{"compound": "melilite-type Eu₂P₃N₇", "method": "r2SCAN", "site moments (Eu) [μB]": 6.08}
{"compound": "NbVO₄", "space_group": "No. 14", "method": "r²SCAN+U", "quadrupole coupling size (V) [MHz]": 9.10, "highest NQR line (V) [MHz]": 1.87}